| Compound | Symmetry | Theory | Result |
|---|---|---|---|
| Pt₅Zn₃ | R-3m | r²SCAN | unit cell volume (hexagonal axes, 24 atoms) 351.8 Å³ |
| CsK₃H₄ | Pm-3m | PET-OMAD-S (machine-learned potential) | unit-cell volume 198.0 Å³; number of formula units Z 1 |